Mn<sub>2</sub>AlB<sub>2</sub> MAB phase, -2% [001] uniaxial strain; PBEsol+DMFT; electronic heat capacity coefficient γ 14.065 mJ/(mol K²)
TlAlSe2 in I4/mcm; a learned potential, harmonic, at constant volume, on a structure that the potential relaxed and DFT didn't; harmonic heat capacity at 298 K by a learned potential 93.2 J/(mol K)
monoclinic Y<sub>2</sub>ScIn<sub>3</sub>Se<sub>6</sub> in C2/m, no. 12; r²SCAN+rVV10; vibrational entropy (50 K) 100 J/(mol K); vibrational entropy (100 K) 232 J/(mol K); vibrational entropy (200 K) 413 J/(mol K); vibrational entropy (298 K) 527 J/(mol K); vibrational entropy (600 K) 732 J/(mol K); vibrational entropy (1000 K) 884 J/(mol K)
IrPtP in P21/c; r2SCAN; energy above hull 55 meV/atom; cohesive energy 5.83 eV/atom; states at Fermi level 0.27 per eV per atom; unenhanced Sommerfeld coefficient 1.89 mJ/(mol K²); density 15.11 g/cm³; formation energy with spin-orbit coupling -0.402 eV/atom
tetragonal Ba<sub>2</sub>MgAg<sub>3</sub>Sn<sub>4</sub> in P-4m2, no. 115; r2SCAN; energy above hull 21 meV/atom; cohesive energy 3.20 eV/atom; states at Fermi level 0.41 per eV per atom; unenhanced Sommerfeld coefficient 9.6 mJ/(mol K²); density 6.67 g/cm³; formation energy with spin-orbit coupling -0.454 eV/atom
BaNbNiAs2 in I-4m2; r2SCAN; energy above hull 39 meV/atom; cohesive energy 4.61 eV/atom; states at Fermi level 0.60 per eV per atom; unenhanced Sommerfeld coefficient 7.00 mJ/(mol K²); density 6.54 g/cm³
tetragonal Ag<sub>8</sub>Au in I4/mmm, no. 139; r2SCAN; energy above hull 0.0 meV/atom; cohesive energy 2.96 eV/atom; states at Fermi level 0.23 per eV per atom; unenhanced Sommerfeld coefficient 4.86 mJ/(mol K²); density 11.31 g/cm³; formation energy with spin-orbit coupling -0.029 eV/atom
tetragonal MoCoGa in I4mm, no. 107; PBEsol+DMFT; electronic heat capacity coefficient γ 8.613 mJ/(mol K²)
MgTi5N6 in C2/m; r2SCAN; energy above hull 0.0 meV/atom; cohesive energy 6.32 eV/atom; states at Fermi level 0.34 per eV per atom; unenhanced Sommerfeld coefficient 9.5 mJ/(mol K²); density 5.07 g/cm³
monoclinic Ba<sub>6</sub>Ag<sub>2</sub>AuO in P2<sub>1</sub>/c, no. 14; r2SCAN; energy above hull 61 meV/atom; cohesive energy 3.19 eV/atom; states at Fermi level 0.62 per eV per atom; unenhanced Sommerfeld coefficient 14.6 mJ/(mol K²); density 5.53 g/cm³; formation energy with spin-orbit coupling -0.770 eV/atom
tetragonal Sc<sub>2</sub>VO<sub>4</sub>(AsO<sub>4</sub>) in I-4m2, no. 119; r2SCAN; isochoric heat capacity (50 K) 24 J/(mol K); isochoric heat capacity (100 K) 88 J/(mol K); isochoric heat capacity (200 K) 173 J/(mol K); isochoric heat capacity (298 K) 217 J/(mol K); isochoric heat capacity (600 K) 270 J/(mol K); isochoric heat capacity (1000 K) 288 J/(mol K)
trigonal MgTi<sub>8</sub>S<sub>16</sub> in P-3m1, no. 164; r²SCAN+rVV10; energy above hull 0.0 meV/atom; cohesive energy 5.18 eV/atom; states at Fermi level 0.43 per eV per atom; unenhanced Sommerfeld coefficient 25.5 mJ/(mol K²); density 3.21 g/cm³
Ba2Ru3O10 in C2/m; r2SCAN; isochoric heat capacity (50 K) 56 J/(mol K); isochoric heat capacity (100 K) 130 J/(mol K); isochoric heat capacity (200 K) 236 J/(mol K); isochoric heat capacity (298 K) 291 J/(mol K); isochoric heat capacity (600 K) 348 J/(mol K); isochoric heat capacity (1000 K) 364 J/(mol K)
rhombohedral Ce<sub>5</sub>Y<sub>3</sub>N<sub>8</sub> in R-3m, no. 166; r2SCAN; energy above hull 18 meV/atom; cohesive energy 6.19 eV/atom; states at Fermi level 0.74 per eV per atom; unenhanced Sommerfeld coefficient 28.0 mJ/(mol K²); density 7.11 g/cm³
orthorhombic Co<sub>2</sub>Ni<sub>2</sub>Cu<sub>3</sub> in Imm2, no. 44, -1.5% [001] uniaxial strain, lateral dimensions fixed; PBEsol+DMFT; electronic heat capacity coefficient γ 117.32 mJ/(mol K²)
orthorhombic V<sub>14</sub>WCr in Cmmm, no. 65; r2SCAN; energy above hull 19 meV/atom; cohesive energy 4.80 eV/atom; states at Fermi level 1.41 per eV per atom; unenhanced Sommerfeld coefficient 53.1 mJ/(mol K²); density 7.34 g/cm³; formation energy with spin-orbit coupling 0.001 eV/atom
Ba3Cr2MoO9 in P63/mmc; r²SCAN+U, quasi-harmonic to first order, at constant pressure, with the electrons' part, if any; heat capacity at constant pressure at 300 K by r2SCAN+U 300 J/(mol K)
amorphous As<sub>24</sub>Se<sub>76</sub>; r²SCAN+rVV10 (remark: a learned potential made the glass); vibrational entropy at 300 K 5.20 k_B per atom; zero-point energy 25.3 meV/atom
Ni<sub>3</sub>Sn with copper occupying 9 out of 18 nickel sites and zinc occupying 2 out of 6 tin sites; r2SCAN (remark: it fails the test of stability); volume change on forming from the elements -10.44 %; heat of formation -0.0920 eV/atom; energy above competing phases 0.0609 eV/atom
cubic PuHfF<sub>6</sub> in Fm-3m, no. 225; r2SCAN; energy above hull 171 meV/atom; cohesive energy 5.70 eV/atom; states at Fermi level 0.39 per eV per atom; unenhanced Sommerfeld coefficient 7.44 mJ/(mol K²); density 5.03 g/cm³; formation energy with spin-orbit coupling -3.789 eV/atom
orthorhombic Ca<sub>2</sub>RuO<sub>4</sub> in Cmce, no. 64, under 4 GPa; PBEsol+DMFT; electronic heat capacity coefficient γ 46.970 mJ/(mol K²)
amorphous Ge<sub>14</sub>S<sub>67</sub>Se<sub>19</sub>; r²SCAN+rVV10 (remark: a learned potential made the glass); vibrational entropy at 300 K 4.11 k_B per atom; zero-point energy 39.4 meV/atom
orthorhombic ordered Ga<sub>0.5</sub>Al<sub>0.5</sub>As in Pmm2, no. 25; r2SCAN; lowest optical phonon at the zone centre (negative if imaginary) 59.61 cm⁻¹; mean linear thermal expansion coefficient at 300 K 5.053 10⁻⁶/K; mean Grüneisen parameter at 300 K 0.691; heat capacity at constant pressure at 300 K 45.24 J/(mol K); entropy at 298.15 K 59.22 J/(mol K)
rhombohedral Mg<sub>4</sub>Ag<sub>3</sub>Bi in R-3m, no. 166; r2SCAN; energy above hull 78 meV/atom; cohesive energy 2.37 eV/atom; states at Fermi level 0.28 per eV per atom; unenhanced Sommerfeld coefficient 5.28 mJ/(mol K²); density 6.35 g/cm³; formation energy with spin-orbit coupling -0.150 eV/atom
cubic NaGdRhH<sub>6</sub> in F-43m, no. 216; r2SCAN; energy above hull 2 meV/atom; cohesive energy 3.24 eV/atom; states at Fermi level 0.18 per eV per atom; unenhanced Sommerfeld coefficient 3.69 mJ/(mol K²); density 5.44 g/cm³
monoclinic Mg<sub>2</sub>AlSi in P2<sub>1</sub>/m, no. 11; r2SCAN; energy above hull 143 meV/atom; cohesive energy 2.93 eV/atom; states at Fermi level 0.23 per eV per atom; unenhanced Sommerfeld coefficient 2.20 mJ/(mol K²); density 2.27 g/cm³
C40 VSi<sub>2</sub>; PBEsol+DMFT; electronic heat capacity coefficient γ 6.936 mJ/(mol K²) [experiment: Sommerfeld coefficient = 6.06 mJ/(mol K²) (low-temperature specific heat)]
amorphous Ta<sub>0.77</sub>Al<sub>0.23</sub>O<sub>2.27</sub>; r²SCAN+rVV10 (remark: a learned potential made the glass); vibrational entropy at 300 K 2.33 k_B per atom; zero-point energy 75.4 meV/atom
Bi2FeO(SeO3)2Cl3 in P21/m; r²SCAN+U+rVV10; vibrational entropy (50 K) 48 J/(mol K); vibrational entropy (100 K) 132 J/(mol K); vibrational entropy (200 K) 284 J/(mol K); vibrational entropy (298 K) 398 J/(mol K); vibrational entropy (600 K) 632 J/(mol K); vibrational entropy (1000 K) 816 J/(mol K)
orthorhombic Co<sub>2</sub>PtNi in Pmmm, no. 47; PBEsol+DMFT; electronic heat capacity coefficient γ 77.44 mJ/(mol K²)
tetragonal SrNiRhP<sub>2</sub> in I-4m2, no. 119; r2SCAN; energy above hull 68 meV/atom; cohesive energy 4.65 eV/atom; states at Fermi level 0.73 per eV per atom; unenhanced Sommerfeld coefficient 8.60 mJ/(mol K²); density 5.80 g/cm³
Ti2GeN in P63/mmc, element: Ge; a learned potential, harmonic, at constant volume, without any electrons' part, on a structure that the potential relaxed and DFT didn't; harmonic heat capacity at 298 K by a learned potential 80.8 J/(mol K)